Calculated properties

Calculations on TiCoNiSi6 (Imm2, No. 44) with SevenNet-l3i5 (machine-learned potential) yield a cell volume V (18 atoms) of 252.7 Å³.